Calculations on Co2Ni9Ga (P4/mmm) with r2SCAN yield a Vzz at the Co nucleus of -5.08 ×10²¹ V/m², a quadrupole asymmetry parameter for cobalt of 0.00, a Co quadrupolar coupling constant CQ (absolute value) of 51.6 MHz, a max. NQR freq. (Co) of 11.1 MHz, a Vzz at the Ga nucleus of -0.13 ×10²¹ V/m² and a quadrupole asymmetry parameter for gallium of 0.00. Calculations on PdSiTe4 (Cmc21) with r²SCAN+rVV10 yield a Vzz at the Pd nucleus of 3.35 ×10²¹ V/m², a quadrupole asymmetry parameter for palladium of 0.45, a Pd quadrupolar coupling constant CQ (absolute value) of 53.4 MHz, a max. NQR freq. (Pd) of 15.5 MHz, a Vzz at the Si nucleus of -4.47 ×10²¹ V/m² and a quadrupole asymmetry parameter for silicon of 0.17. Calculations on NiAg5 (Cmmm) ((001) biaxial strain, ε = -0.75%) with PBEsol+DMFT yield a maximum long-time d-shell magnetic moment in the paramagnetic phase of 0.443 μB, a largest instantaneous d-electron local moment of 0.990 μB and an effective mass enhancement of 2.003. Calculations on TlZnSbF6 (P3) with HSE06 yield a theoretical Eg^dir of 5.64 eV, a theoretical Eg (with SOC) of 5.18 eV and a theoretical minimum direct band gap with spin-orbit coupling of 5.48 eV. With r²SCAN+SOC, we obtain for FeNi4Pt4 (I4/mmm) a magnetic polarization J (spin only) of 0.80 T. With r²SCAN+rVV10 shifted to the HSE06 gap, we obtain for C14H13N3O (P21) a threshold energy for direct absorption of 1 per micrometer of 3.62 eV, a theoretical excess of the optical onset over the energy gap of 0.01 eV, a threshold energy for direct absorption of 10 per micrometer of 3.85 eV, a direct optical absorption coefficient α at λ = 589 nm of 0.00 per μm and a photovoltaic efficiency limit of a 0.5 μm film from direct optical transitions of 0.8 %. Calculations on Ru2ZnSn (Fm-3m) with r2SCAN yield a DOS at EF of 0.86 per eV per atom. With PBEsol, we obtain for SrSnP2O8 (C2/m) a shear modulus (VRH average) of 43.61 GPa, an E_VRH of 108.0 GPa, a Hill-averaged Poisson ratio of 0.239, a longitudinal wave velocity of the polycrystalline aggregate of 5.553 km s⁻¹ and a polycrystalline transverse sound velocity of 3.254 km s⁻¹.